Calculated properties

Crystal; Symmetry; Functional; Vzz(Sb) [×10²¹ V/m²]; Sb-site field-gradient asymmetry parameter; Magnitude of the Sb quadrupole coupling constant [MHz]; Sb NQR frequency ν_NQR (highest line) [MHz]; Vzz(As) [×10²¹ V/m²]; As-site field-gradient asymmetry parameter
Tl3Sb2AsTe6; C2/m; r2SCAN+rVV10; -1.26; 0.16; 16.6; 4.95; -1.15; 0.55